Calculated properties

[r2SCAN meta-GGA] rhombohedral titanous fluoride: E_coh = 5.48 eV/atom; vs experiment: cohesive energy = 5.36 eV per atom (heats of formation)